Calculated properties

Ti₃Au₂B₄ (space group P3̄m1)
functional: r²SCAN
bulk modulus K: 190 GPa

La6BiAs2Se3 (space group C2/m)
functional: r²SCAN+rVV10
bulk modulus K: 69 GPa

CaRe₂O₈ (space group P3̄)
functional: r²SCAN
bulk modulus K: 21 GPa

Ti₄AlC₃ (space group P6₃/mmc)
functional: r²SCAN
bulk modulus K: 183 GPa

WMn (space group Pm3̄m)
functional: r²SCAN
bulk modulus K: 205 GPa

Li6ZnCl8 (space group Fm-3m)
functional: r²SCAN
bulk modulus K: 31 GPa

CuGeO₃ (space group Pnma)
functional: r²SCAN+U+rVV10
bulk modulus K: 116 GPa
measured: CuGeO3 (Pmma): bulk modulus 40 GPa

Zr₂NbRh₂ (space group Immm), in the Zr₂NbCo₂ lattice
functional: HSE
bulk modulus K: 274 GPa

C9H10ClNO2 (space group P-1)
functional: r²SCAN+rVV10
bulk modulus K: 15 GPa

NaFe(CO3)(SeO3) (space group R3)
functional: r²SCAN+U
bulk modulus K: 61 GPa

RhIrO4 (space group I41md)
functional: r²SCAN
bulk modulus K: 280 GPa

K₂PdNiH₆ (space group P3̄m1)
functional: HSE
bulk modulus K: 28 GPa